First-principles data

Crystal & Space group & System & Theory & Remark & Result \\
\hline
BaDy2CuO5 & Pnma & - & r²SCAN & 4f levels left out & calculated band gap 1.59 eV \\
ordered IrIn₀.₅Ga₀.₅ & P4/mmm & - & r²SCAN & - & elastic constant (C11) 368 GPa; elastic constant (C12) 118 GPa; elastic constant (C13) 176 GPa; elastic constant (C33) 291 GPa; elastic constant (C44) 79.9 GPa; elastic constant (C66) 73.9 GPa \\
zinc blende aluminum nitride & - & Al self-interstitial (Alᵢ), growth conditions giving the lowest defect formation energy & r2SCAN with HSE06 band edges & further charges may be stable & formation energy with Fermi level at valence band top (charge +3) -3.19 eV; formation energy with Fermi level at valence band top (charge +2) 0.47 eV; formation energy with Fermi level at valence band top (charge +1) 4.66 eV; formation energy with Fermi level at valence band top (charge 0) 9.13 eV \\
Cr₄K₈N₂O₂₄U & P-1 & - & r²SCAN & - & mean Bader charge (K) 0.89 e; mean Bader charge (Cr) 2.18 e; mean Bader charge (U) 3.04 e; mean Bader charge (N) 0.89 e; mean Bader charge (O) -0.86 e \\
Ag₂GaInSe₄ & I-4 & - & PBEsol & - & volume 25.8 Å³ per atom \\
Be₂Eu₂GeO₇ & P-42₁m & - & r²SCAN & - & electrons per atom (filled shells, Eu 5d) 1.1; band centre from the valence band top (filled shells, Eu 5d) -2.52 eV; electrons per atom (filled shells, Eu 4f) 6.2; band centre from the valence band top (filled shells, Eu 4f) -0.76 eV; electrons per atom (filled shells, Ge 4s) 0.5; band centre from the valence band top (filled shells, Ge 4s) -7.36 eV \\
CuRhZn₂ & P4/mmm & - & r²SCAN & - & permittivity at 633 nm (ε1) 2.1; permittivity at 633 nm (ε2) 16 \\
KSbF₆ (potassium hexafluoroantimonate(V)) & Fm-3m & (001) surface, 13.6 Å thick layer & r²SCAN & - & surface ionization energy 10.11 eV \\
Co4NiIr3 & C2/m & - & r²SCAN & - & net moment 1.42 μB per atom \\
Cd₂HgMgSe₄ & I-42m & Fe atom occupying a Mg lattice site (Fe(Mg)), growth conditions giving the lowest defect formation energy & r2SCAN+rVV10 with HSE06 band edges & - & formation energy with Fermi level in mid gap 0.10 eV \\
K2NaScBr6 & P21/c & - & r2SCAN+rVV10 & - & energy above hull 0.0 meV/atom; cohesive energy 3.57 eV/atom; density 3.42 g/cm³ \\
Pt(110)/CdTe(110) junction & - & - & r2SCAN+rVV10 & - & shortest distance across 2.59 Å; interface dipole 0.941 eV \\
Cs₂P₃ & Fmmm & holes & HSE06 + SOC & - & Seebeck coefficient at 600 K (doping 1e+18 per cm³) 586 μV/K; Seebeck coefficient at 600 K (doping 1e+19 per cm³) 389 μV/K; Seebeck coefficient at 600 K (doping 1e+20 per cm³) 205 μV/K; Seebeck coefficient at 600 K (doping 1e+21 per cm³) 81 μV/K \\
BaGa₆Y₂ & P6/mmm & - & r²SCAN & - & calculated band gap 0.00 eV \\
H₄MnN₂O₄S & Pccn & - & r²SCAN & - & mean spins with what they induce (Mn) 5 μB \\
Ag₂Ga₂MgZn & P2₁/m & - & r²SCAN & - & mean Bader basin volume (Mg) 7.8 Å³; mean Bader basin volume (Ag) 24.2 Å³; mean Bader basin volume (Zn) 17.2 Å³; mean Bader basin volume (Ga) 18.0 Å³ \\
LaNiOs & Imma & - & r²SCAN & - & nearest neighbours (Os–Os) 2.52 Å; nearest neighbours (Ni–Os) 2.69 Å; nearest neighbours (La–Ni) 3.01 Å \\
LuO₈Y₃ & Cm & - & r²SCAN & - & mean electronic relative permittivity 3.898; long-wavelength refractive index (mean over directions) 1.974 \\
Ta₄AlC₃(0001)/Sb₂Te₃(0001) junction & - & - & r2SCAN+rVV10 & - & shortest distance across 2.75 Å; interface dipole 0.661 eV \\
Ag₆Au₅Pt & C2/m & - & r²SCAN & - & electrons per atom (filled shells, Pt 5d) 9.3; band centre from the Fermi level (filled shells, Pt 5d) -2.49 eV; electrons per atom (filled shells, Ag 4d) 9.9; band centre from the Fermi level (filled shells, Ag 4d) -4.70 eV; electrons per atom (filled shells, Au 5d) 9.8; band centre from the Fermi level (filled shells, Au 5d) -4.35 eV \\
Br₆MnSn₂ & C2/m & - & r2SCAN+U+rVV10 & - & volume 29.5 Å³ per atom \\
La2Mg15Ag2 & R-3m & - & r²SCAN & - & nearest neighbours (Mg–Mg) 2.95 Å; nearest neighbours (Ag–Ag) 2.99 Å; nearest neighbours (La–Ag) 3.49 Å \\
Os₃Pu₅ & I4/mcm & - & r²SCAN & - & magnetisation 1.68 T; spin polarisation at Fermi level 69 % \\
CuGeMg & P4/nmm & - & r²SCAN & - & plasma frequency 5.98 eV; rms Fermi velocity 8.85 ×10⁵ m/s; resistivity times mean free path 12.6 ×10⁻¹⁶ Ω m²; lowest plasma frequency 4.77 eV; highest plasma frequency 6.50 eV; resistivity times mean free path along best axis 10.8 ×10⁻¹⁶ Ω m² \\